Simulation summary

| formula | method | remark | electron injection barrier [eV] | hole injection barrier [eV] | observed |
|---|---|---|---|---|---|
| CaAl2 on 6H-SiC(0001) | r2SCAN with HSE06 band edges | this method failed its lab check | 1.05 | 1.86 | - |
| Pb/Si(110) | r2SCAN with HSE06 band edges | - | 0.713 | 0.406 | Pb on Si: Schottky barrier for electrons = 0.724 eV (single crystal, (111) face, 298 K, (1x1)i interface, mean homogeneous barrier from patchy-contact fit of 68 diodes, I/V), Schottky barrier for holes = 0.54 eV (p-type) |
| Ti2AlN(0001)/La4Ti3O12(01-12) contact | r2SCAN+rVV10 with HSE06 band edges | this method failed a lab check: a barrier's change between two metals on one substrate | 0.47 | 4.03 | - |
| monolayer MoTe2/HfSiS | r2SCAN+rVV10 with HSE06 band edges | this method failed a lab check: a barrier's change between two contacts, against spectra | 1.001 | 0.375 | - |